compound, space group, functional, remark, result
BiInTe2, R3m, r2SCAN+SOC, "The undoped crystal's own electrons and holes change the coefficient by 10 μV/K or more up to 10²⁰ per cm³ at 300 K, up to 10²⁰ at 600 K and up to 10²⁰ at 900 K, and the second set's often at heavier doping and lower temperature too. Those values hang on the overlap, and on giving electrons and holes the same relaxation time. r2SCAN can close a real gap. HSE06 gives these bands no gap", undoped Seebeck coefficient α at 300 K (scattering rate ∝ DOS) 6 uV/K; undoped Seebeck coefficient α at 600 K (scattering rate ∝ DOS) 4 uV/K; undoped Seebeck coefficient α at 900 K (scattering rate ∝ DOS) 3 uV/K
In2O3, Pnma, r2SCAN+SOC, "The undoped crystal's own electrons and holes change the coefficient by 10 μV/K or more up to 10¹⁸ per cm³ at 600 K and up to 10¹⁹ at 900 K, and the second set's often at heavier doping and lower temperature too. Those values, of which some even have their sign reversed, hang on the gap, and on giving electrons and holes the same relaxation time. r2SCAN usually makes a gap too narrow. HSE06 gives these bands a gap of 1.68 eV", undoped Seebeck coefficient α at 600 K (scattering rate ∝ DOS) -659 uV/K; undoped Seebeck coefficient α at 900 K (scattering rate ∝ DOS) -396 uV/K
half-Heusler YPdBi, F-43m, r2SCAN+SOC, "The undoped crystal's own electrons and holes change the coefficient by 10 μV/K or more up to 10¹⁹ per cm³ at 300 K, up to 10²⁰ at 600 K and up to 10²⁰ at 900 K, and the second set's often at heavier doping and lower temperature too. Those values, of which some even have their sign reversed, hang on the gap, and on giving electrons and holes the same relaxation time. HSE06 gives these bands a gap of 0.12 eV", undoped Seebeck coefficient α at 300 K (scattering rate ∝ DOS) 141 uV/K; undoped Seebeck coefficient α at 600 K (scattering rate ∝ DOS) 103 uV/K; undoped Seebeck coefficient α at 900 K (scattering rate ∝ DOS) 86 uV/K
BaSrAg2As2, P-3m1, r2SCAN+SOC, "The undoped crystal's own electrons and holes change the coefficient by 10 μV/K or more up to 10¹⁸ per cm³ at 600 K and up to 10¹⁹ at 900 K, and the second set's often at heavier doping and lower temperature too. Those values hang on the gap, and on giving electrons and holes the same relaxation time. r2SCAN usually makes a gap too narrow. HSE06 gives these bands a gap of 0.52 eV", undoped Seebeck coefficient α at 300 K (scattering rate ∝ DOS) -384 uV/K; undoped Seebeck coefficient α at 600 K (scattering rate ∝ DOS) -86 uV/K
Ba4BiPO, I4mm, HSE06+SOC, -, undoped Seebeck coefficient α at 600 K (scattering rate ∝ DOS) -156 uV/K; undoped Seebeck coefficient α at 900 K (scattering rate ∝ DOS) -126 uV/K
K2P3, Fmmm, r2SCAN+SOC, "The undoped crystal's own electrons and holes change the coefficient by 10 μV/K or more up to 10¹⁸ per cm³ at 900 K, and the second set's often at heavier doping and lower temperature too. Those values hang on the gap, and on giving electrons and holes the same relaxation time. r2SCAN usually makes a gap too narrow. HSE06 gives these bands a gap of 1.28 eV", undoped Seebeck coefficient α at 600 K (scattering rate ∝ DOS) -129 uV/K; undoped Seebeck coefficient α at 900 K (scattering rate ∝ DOS) -13 uV/K
DyCuGe, P63mc, r2SCAN+SOC, "The undoped crystal's own electrons and holes change the coefficient by 10 μV/K or more up to 10²¹ per cm³ at 300 K, up to 10²¹ at 600 K and up to 10²¹ at 900 K, and the second set's often at heavier doping and lower temperature too. Those values, of which some even have their sign reversed, hang on the overlap, and on giving electrons and holes the same relaxation time. r2SCAN can close a real gap. In the DFT code and without spin-orbit coupling, HSE06 gives these bands no gap", undoped Seebeck coefficient α at 300 K (scattering rate ∝ DOS) 3 uV/K; undoped Seebeck coefficient α at 600 K (scattering rate ∝ DOS) 18 uV/K; undoped Seebeck coefficient α at 900 K (scattering rate ∝ DOS) 33 uV/K
Ag2PbO2, C2/c, r2SCAN+SOC, -, undoped Seebeck coefficient α at 900 K (scattering rate ∝ DOS) -802 uV/K